[r²SCAN] BeGeN₂ in No. 33: calculated band gap of the nonpolar reference structure = 3.09 eV